Calculated properties

## CuInSiTe4 in I-4
r²SCAN+rVV10 results
magnetic moment per formula unit: 0.00 μB

## sodium nickel palladium fluoride Na$_2$NiPdF$_6$ in R3, No. 146
r²SCAN+U results
total spin moment: 0.00 μB/formula unit

## Tl4SnS4 in P2/m
r²SCAN+rVV10 results
magnetic moment: 0.00 μB per formula unit

## hafnium platinum boride HfPt$_2$B in P6$_2$22, No. 180
r2SCAN results
net magnetic moment: 0.00 μB/formula unit